DFT (r2SCAN) predicts that the La-Ru-Zn compound La6Ru2Zn [C2/m, no. 12] has a mean La Bader volume of 27.4 Å3, a mean Ru Bader volume of 26.4 Å3 and a mean Zn Bader volume of 35.8 Å3.

DFT (r2SCAN) predicts that Y2Mg3Cu [R-3m] has a mean Y Bader volume of 21.8 Å3, a mean Mg Bader volume of 13.7 Å3 and a mean Cu Bader volume of 36.7 Å3.

DFT (r2SCAN) gives LaNi2As2 (lanthanum nickel arsenide) [P4/nmm, no. 129] a mean La Bader volume of 20.3 Å3, a mean Ni Bader volume of 13.2 Å3 and a mean As Bader volume of 19.2 Å3.

DFT (r2SCAN) predicts that Ca2WO5 (calcium tungsten oxide) [C2, no. 5] has a mean Ca Bader volume of 12.8 Å3, a mean W Bader volume of 9.1 Å3 and a mean O Bader volume of 17.0 Å3.

DFT (r2SCAN) gives the Zr-Ir-In compound Zr2Ir2In [P4/mbm, no. 127] a mean Zr Bader volume of 13.1 Å3, a mean Ir Bader volume of 23.5 Å3 and a mean In Bader volume of 21.6 Å3.

DFT (r2SCAN) predicts that Sc4P2SeS [I-4m2] has a mean Sc Bader volume of 10.8 Å3, a mean P Bader volume of 27.5 Å3, a mean Se Bader volume of 27.5 Å3 and a mean S Bader volume of 25.8 Å3.

DFT (r2SCAN) predicts that the Y-Ag-Al compound YAg6Al6 [Immm, no. 71] has a mean Y Bader volume of 16.1 Å3, a mean Ag Bader volume of 22.2 Å3 and a mean Al Bader volume of 12.7 Å3.

DFT (r2SCAN) gives Pd5Te2 (palladium telluride) [C2/c, no. 15] a mean Pd Bader volume of 17.0 Å3 and a mean Te Bader volume of 20.7 Å3.

r²SCAN+rVV10 gives CaLa5Te6 (calcium lanthanum telluride) [C2/m, no. 12] a mean Ca Bader volume of 14.7 Å3, a mean La Bader volume of 24.9 Å3 and a mean Te Bader volume of 43.6 Å3.

DFT (r2SCAN) gives ScZrAuIn [P4mm] a mean Sc Bader volume of 12.1 Å3, a mean Zr Bader volume of 16.8 Å3, a mean Au Bader volume of 26.2 Å3 and a mean In Bader volume of 27.9 Å3.

DFT (r2SCAN) predicts that ZrTaGe2Sb2 [P4mm, no. 99] has a mean Zr Bader volume of 14.7 Å3, a mean Ta Bader volume of 15.8 Å3, a mean Ge Bader volume of 19.1 Å3 and a mean Sb Bader volume of 25.8 Å3.

DFT (r2SCAN) gives CaAgGe (calcium silver germanide) [Pnma, no. 62] a mean Ca Bader volume of 14.1 Å3, a mean Ag Bader volume of 24.5 Å3 and a mean Ge Bader volume of 25.8 Å3.

DFT (r2SCAN) predicts that LiGd4AuO8 (lithium gadolinium gold oxide) [Cmmm, no. 65] has a mean Li Bader volume of 3.2 Å3, a mean Gd Bader volume of 14.3 Å3, a mean Au Bader volume of 17.0 Å3 and a mean O Bader volume of 13.2 Å3.

r²SCAN+rVV10 predicts that C6H6CuIN2O [P21/c, no. 14] has a mean Cu Bader volume of 14.1 Å3, a mean C Bader volume of 10.1 Å3, a mean O Bader volume of 16.4 Å3, a mean N Bader volume of 13.7 Å3, a mean H Bader volume of 5.3 Å3 and a mean I Bader volume of 41.7 Å3.

r²SCAN+rVV10 gives MnSb3 [Im-3] a mean Mn Bader volume of 14.1 Å3 and a mean Sb Bader volume of 31.3 Å3.

DFT (r2SCAN) predicts that the Ba-Co-Al compound BaCo2Al9 [P6/mmm, no. 191] has a mean Ba Bader volume of 27.0 Å3, a mean Co Bader volume of 34.5 Å3 and a mean Al Bader volume of 12.9 Å3.

DFT (r2SCAN) predicts that Sc6Ge2SbSe3 [C2/m, no. 12] has a mean Sc Bader volume of 11.6 Å3, a mean Ge Bader volume of 31.2 Å3, a mean Sb Bader volume of 35.2 Å3 and a mean Se Bader volume of 30.7 Å3.

r²SCAN+rVV10 gives the Ba-La-Rh compound BaLaRh [R-3m, no. 166] a mean Ba Bader volume of 42.8 Å3, a mean La Bader volume of 33.3 Å3 and a mean Rh Bader volume of 34.3 Å3.

DFT (r2SCAN) predicts that Mg2NbIr5B2 (magnesium niobium iridium boride) [P4/mbm, no. 127] has a mean Mg Bader volume of 5.2 Å3, a mean Nb Bader volume of 11.7 Å3, a mean Ir Bader volume of 20.1 Å3 and a mean B Bader volume of 6.5 Å3.

DFT (r2SCAN) gives the Mg-Zn-Ga compound MgZn7Ga12 [R-3, no. 148] a mean Mg Bader volume of 6.2 Å3, a mean Zn Bader volume of 15.7 Å3 and a mean Ga Bader volume of 19.4 Å3.

DFT (r2SCAN) predicts that the Hf-Au-Al compound HfAu4Al2 [R-3m, no. 166] has a mean Hf Bader volume of 13.6 Å3, a mean Au Bader volume of 25.0 Å3 and a mean Al Bader volume of 6.8 Å3.

r²SCAN+rVV10 predicts that Tl2Sn2S3 (thallium tin sulfide) [C2/c, no. 15] has a mean Tl Bader volume of 30.4 Å3, a mean Sn Bader volume of 25.4 Å3 and a mean S Bader volume of 26.6 Å3.

r²SCAN+rVV10 gives CoAl2Se4 (cobalt aluminum selenide) [R-3m, no. 166] a mean Co Bader volume of 11.6 Å3, a mean Al Bader volume of 6.5 Å3 and a mean Se Bader volume of 33.8 Å3.

DFT (r2SCAN) gives NiV2S4 (nickel vanadium sulfide) [C2/m, no. 12] a mean Ni Bader volume of 10.2 Å3, a mean V Bader volume of 9.3 Å3 and a mean S Bader volume of 20.9 Å3.

DFT (r2SCAN) gives Ti3Pd2In3 [Immm] a mean Ti Bader volume of 12.9 Å3, a mean Pd Bader volume of 19.4 Å3 and a mean In Bader volume of 22.0 Å3.

DFT (r2SCAN) predicts that Hf6RhSe2 (hafnium rhodium selenide) [P-62m, no. 189] has a mean Hf Bader volume of 17.2 Å3, a mean Rh Bader volume of 23.0 Å3 and a mean Se Bader volume of 23.4 Å3.

DFT (r2SCAN) gives Na2Ni3Se4 [Fmmm] a mean Na Bader volume of 10.7 Å3, a mean Ni Bader volume of 15.3 Å3 and a mean Se Bader volume of 28.9 Å3.

r²SCAN+U+rVV10 gives KZnMnBr5 [C2/c] a mean K Bader volume of 22.2 Å3, a mean Zn Bader volume of 13.8 Å3, a mean Mn Bader volume of 12.5 Å3 and a mean Br Bader volume of 38.0 Å3.

r²SCAN+rVV10 gives ThI2Cl2 [C2/m, no. 12] a mean Th Bader volume of 21.0 Å3, a mean I Bader volume of 52.1 Å3 and a mean Cl Bader volume of 30.6 Å3.

DFT (r2SCAN) gives the Ca-In-Sn compound CaInSn4 [Cmmm, no. 65] a mean Ca Bader volume of 15.5 Å3, a mean In Bader volume of 28.9 Å3 and a mean Sn Bader volume of 29.9 Å3.

DFT (r2SCAN) gives the Ca-In-Ga compound Ca3InGa3 [C2/m, no. 12] a mean Ca Bader volume of 16.0 Å3, a mean In Bader volume of 30.1 Å3 and a mean Ga Bader volume of 33.2 Å3.

r²SCAN+rVV10 predicts that Na3Ba2PaTe6 (sodium barium protactinium telluride) [C2/m, no. 12] has a mean Na Bader volume of 10.8 Å3, a mean Ba Bader volume of 28.9 Å3, a mean Pa Bader volume of 22.5 Å3 and a mean Te Bader volume of 52.9 Å3.